Computed values

Q: What does r2SCAN+rVV10 give for orthorhombic perovskite-structured calcium zirconate (001) with a tantalum(110) overlayer (remark: this method failed a lab check: a work of adhesion's change between two substrates)?
A: The work of separation is 2.25 J/m2, the Wad (capped at 2γ_metal) is 2.25 J/m2 and the contact angle (CA) is 102 degrees.

Q: What does r2SCAN+rVV10 give for Fm-3m KH(110) on P31c Si3N4(10-10)?
A: The work of separation is 2.07 J/m2, the shortest interatomic distance across the interface is 1.47 angstrom and the dipole-induced potential shift at the interface is -1.27 eV.

Task: estimate the r2SCAN+rVV10 result for P-4m2 AlGaAs2(100) [zincblende (110)] on Cm ScAl3N4(010) [wurtzite (11-20)].
Answer: work of separation 1.36 J/m2, shortest interatomic distance across the interface 1.83 angstrom and dipole-induced potential shift at the interface 1.31 eV

Q: What does r2SCAN+rVV10 give for hexagonal ZrNi3(0001) grown on cubic lead selenide (111) (remark: this method failed a lab check: work of separation)?
A: The work of separation is 1.74 J/m2.

Q: What does r2SCAN+rVV10 give for cubic calcium selenide (100) grown on tetragonal BaHfN2(001), lattice match 2?
A: The work of separation is 0.402 J/m2, the shortest interatomic distance across the interface is 2.51 angstrom and the dipole-induced potential shift at the interface is 0.943 eV.

Q: What does r2SCAN+rVV10 give for monoclinic tantalum trisulfide (10-2) grown on fcc gold(100)?
A: The work of separation is 0.740 J/m2, the shortest interatomic distance across the interface is 2.38 angstrom and the ΔΦ (TaS3 relative to Au) is -0.455 eV.

Q: What does r2SCAN+rVV10 give for MoN-ended δ-MoN-structured molybdenum mononitride (11−20) with a rhenium(0001) overlayer?
A: The work of separation is 4.38 J/m2, the Wad (capped at 2γ_metal) is 4.38 J/m2, the contact angle (CA) is 69 degrees and the interfacial distance is 1.99 angstrom.

Q: What does r2SCAN+rVV10 give for bixbyite-structured yttrium oxide (110) with a palladium(001) overlayer (remark: this method failed a lab check: a work of adhesion's change between two substrates)?
A: The work of separation is 1.62 J/m2, the Wad (capped at 2γ_metal) is 1.62 J/m2 and the contact angle (CA) is 103 degrees.